Calculated properties

At the SevenNet-0 (machine-learned potential) level, Ca3Mg2Ge4 (No. 12) shows a cell volume V (18 atoms) of 426.8 Å³.